Simulation summary

Calculations on Zr5TiZn4 [P4/mmm, No. 123] with r2SCAN yield an elastic constant (C11) of 140 GPa, an elastic constant (C12) of 90.0 GPa, an elastic constant (C13) of 94.7 GPa, an elastic constant (C33) of 135 GPa, an elastic constant (C44) of 64.3 GPa and an elastic constant (C66) of 58.3 GPa.
With r2SCAN, we obtain for Sc5GaTe4 [I4/m] an elastic constant (C11) of 126 GPa, an elastic constant (C12) of 35.1 GPa, an elastic constant (C13) of 24.1 GPa, an elastic constant (C33) of 163 GPa, an elastic constant (C44) of 30.0 GPa and an elastic constant (C66) of 37.2 GPa.
Calculations on SrPtZnAl [R3m] with r2SCAN yield an elastic constant (C11) of 165 GPa, an elastic constant (C12) of 61.7 GPa, an elastic constant (C13) of 23.6 GPa, an elastic constant (C33) of 96.0 GPa, an elastic constant (C44) of 13.9 GPa and an elastic constant (C14) of -1.0 GPa.
Calculations on SrCu2GaF8 [P-1] with r2SCAN yield an elastic constant (C24) of -6.9 GPa, an elastic constant (C25) of -1.0 GPa, an elastic constant (C26) of -16.3 GPa, an elastic constant (C34) of 5.3 GPa, an elastic constant (C35) of 10.6 GPa and an elastic constant (C36) of -6.5 GPa.
With r2SCAN, we obtain for La12Mn5C15 [P-62m, No. 189] an elastic constant (C11) of 196 GPa, an elastic constant (C12) of 61.2 GPa, an elastic constant (C13) of 42.6 GPa, an elastic constant (C33) of 188 GPa and an elastic constant (C44) of 30.9 GPa.
Calculations on Ba6IrO2 [C2/m, No. 12] with r2SCAN+rVV10 yield an elastic constant (C11) of 18.4 GPa, an elastic constant (C12) of 4.3 GPa, an elastic constant (C13) of 9.0 GPa, an elastic constant (C22) of 30.5 GPa, an elastic constant (C23) of 7.9 GPa and an elastic constant (C33) of 28.5 GPa.
Calculations on Ba2ScMoO6 [I4/mmm] with r2SCAN+U yield an elastic constant (C11) of 289 GPa, an elastic constant (C12) of 95.7 GPa, an elastic constant (C13) of 88.9 GPa, an elastic constant (C33) of 304 GPa, an elastic constant (C44) of 71.6 GPa and an elastic constant (C66) of 98.9 GPa.
Calculations on MgZnS2 [Pmn21, No. 31] with r2SCAN yield an elastic constant (C11) of 106 GPa, an elastic constant (C12) of 53.0 GPa, an elastic constant (C13) of 43.3 GPa, an elastic constant (C22) of 107 GPa, an elastic constant (C23) of 46.6 GPa and an elastic constant (C33) of 113 GPa.
Calculations on CaY3S4 [I4/mmm] with r2SCAN yield an elastic constant (C11) of 217 GPa, an elastic constant (C12) of 29.7 GPa, an elastic constant (C13) of 24.4 GPa, an elastic constant (C33) of 221 GPa, an elastic constant (C44) of 36.0 GPa and an elastic constant (C66) of 34.3 GPa.
Calculations on C17H22N2O2 [P1, No. 1] with r2SCAN+rVV10 yield an elastic constant (C45) of 4.2 GPa, an elastic constant (C46) of -0.9 GPa and an elastic constant (C56) of -3.5 GPa.
With r2SCAN, we obtain for Be2SnGeAs4 [I-4, No. 82] an elastic constant (C11) of 122 GPa, an elastic constant (C12) of 48.0 GPa, an elastic constant (C13) of 45.8 GPa, an elastic constant (C33) of 123 GPa, an elastic constant (C44) of 62.3 GPa and an elastic constant (C66) of 64.3 GPa.
Calculations on NaFeGe2O6 [C2/c, No. 15] with r2SCAN+U yield an elastic constant (C44) of 57.3 GPa, an elastic constant (C55) of 34.1 GPa, an elastic constant (C66) of 58.7 GPa, an elastic constant (C15) of 24.9 GPa, an elastic constant (C25) of 19.9 GPa and an elastic constant (C35) of 12.1 GPa.
Calculations on NiPd6Ga2 [Fmmm, No. 69] with r2SCAN yield an elastic constant (C44) of 75.7 GPa, an elastic constant (C55) of 50.1 GPa and an elastic constant (C66) of 90.2 GPa.
Calculations on TiRhAu4 [Cm, No. 8] with r2SCAN yield an elastic constant (C46) of -17.4 GPa.
Calculations on Ho2Zn(SO4)2(TeO3)2 [P-1, No. 2] with r2SCAN yield an elastic constant (C24) of 0.3 GPa, an elastic constant (C25) of -9.2 GPa, an elastic constant (C26) of -2.7 GPa, an elastic constant (C34) of 8.1 GPa, an elastic constant (C35) of -0.8 GPa and an elastic constant (C36) of 11.4 GPa.
With r2SCAN, we obtain for AuInSnS3 [Cmcm, No. 63] an elastic constant (C11) of 86.6 GPa, an elastic constant (C12) of 27.5 GPa, an elastic constant (C13) of 35.2 GPa, an elastic constant (C22) of 54.2 GPa, an elastic constant (C23) of 33.4 GPa and an elastic constant (C33) of 147 GPa.
Calculations on SrPdAu2Ge [Imm2, No. 44] with r2SCAN yield an elastic constant (C11) of 101 GPa, an elastic constant (C12) of 60.9 GPa, an elastic constant (C13) of 86.6 GPa, an elastic constant (C22) of 109 GPa, an elastic constant (C23) of 86.4 GPa and an elastic constant (C33) of 129 GPa.
With r2SCAN+U, we obtain for BaCa2CoF8 [P2/m, No. 10] an elastic constant (C44) of 28.1 GPa, an elastic constant (C55) of 18.0 GPa, an elastic constant (C66) of 35.9 GPa, an elastic constant (C15) of -0.7 GPa, an elastic constant (C25) of 3.7 GPa and an elastic constant (C35) of -4.0 GPa.
With r2SCAN+rVV10, we obtain for γ′-gallium selenide [R-3m, No. 166] an elastic constant (C11) of 100 GPa, an elastic constant (C12) of 27.5 GPa, an elastic constant (C13) of 10.0 GPa, an elastic constant (C33) of 34.8 GPa, an elastic constant (C44) of 9.9 GPa and an elastic constant (C14) of 0.3 GPa.
Calculations on Ta2CoAl3 [R-3m] with r2SCAN yield an elastic constant (C11) of 347 GPa, an elastic constant (C12) of 94.9 GPa, an elastic constant (C13) of 93.5 GPa, an elastic constant (C33) of 357 GPa, an elastic constant (C44) of 137 GPa and an elastic constant (C14) of 2.7 GPa.
Calculations on Nb15MoO40F [C2, No. 5] with r2SCAN yield an elastic constant (C46) of 3.7 GPa.
With r2SCAN, we obtain for Mo2GaC [P-6m2] an elastic constant (C11) of 338 GPa, an elastic constant (C12) of 187 GPa, an elastic constant (C13) of 137 GPa, an elastic constant (C33) of 425 GPa and an elastic constant (C44) of 174 GPa.
Calculations on K2SeO4 [Pnma] with r2SCAN (remark: elastically unstable) yield an elastic constant (C11) of 60.1 GPa, an elastic constant (C12) of 16.6 GPa, an elastic constant (C13) of 18.0 GPa, an elastic constant (C22) of 42.1 GPa, an elastic constant (C23) of 19.5 GPa and an elastic constant (C33) of 51.7 GPa.
Calculations on Ta2PtTe6 [C2/m] with r2SCAN+rVV10 yield an elastic constant (C46) of 11.7 GPa.
Calculations on Sc12Co5Ga [Immm, No. 71] with r2SCAN yield an elastic constant (C44) of 37.5 GPa, an elastic constant (C55) of 40.2 GPa and an elastic constant (C66) of 39.4 GPa.
With r2SCAN, we obtain for Ba8AuIn2 [C2/m, No. 12] an elastic constant (C44) of 11.7 GPa, an elastic constant (C55) of 7.2 GPa, an elastic constant (C66) of 13.1 GPa, an elastic constant (C15) of -2.5 GPa, an elastic constant (C25) of 1.4 GPa and an elastic constant (C35) of -2.7 GPa.
With r2SCAN, we obtain for Ti2NiIn [P4/mmm, No. 123] an elastic constant (C11) of 208 GPa, an elastic constant (C12) of 54.7 GPa, an elastic constant (C13) of 94.9 GPa, an elastic constant (C33) of 187 GPa, an elastic constant (C44) of 61.0 GPa and an elastic constant (C66) of 41.7 GPa.
With r2SCAN, we obtain for CaAu [Cmcm, No. 63] an elastic constant (C11) of 61.9 GPa, an elastic constant (C12) of 40.3 GPa, an elastic constant (C13) of 41.3 GPa, an elastic constant (C22) of 81.3 GPa, an elastic constant (C23) of 49.4 GPa and an elastic constant (C33) of 81.2 GPa.
Calculations on CrTa4Se4 [Pbam, No. 55] with r2SCAN+rVV10 yield an elastic constant (C44) of 16.9 GPa, an elastic constant (C55) of 18.0 GPa and an elastic constant (C66) of 10.1 GPa.
Calculations on Ta3V8In [P3m1] with r2SCAN yield an elastic constant (C11) of 271 GPa, an elastic constant (C12) of 142 GPa, an elastic constant (C13) of 146 GPa, an elastic constant (C33) of 256 GPa, an elastic constant (C44) of 51.8 GPa and an elastic constant (C14) of -1.3 GPa.
With r2SCAN, we obtain for Co4BP3 [Pm, No. 6] an elastic constant (C46) of 7.2 GPa.
Calculations on C4H6O3 [P21/c, No. 14] with r2SCAN+rVV10 yield an elastic constant (C11) of 24.9 GPa, an elastic constant (C12) of 10.6 GPa, an elastic constant (C13) of 8.3 GPa, an elastic constant (C22) of 29.8 GPa, an elastic constant (C23) of 4.5 GPa and an elastic constant (C33) of 34.1 GPa.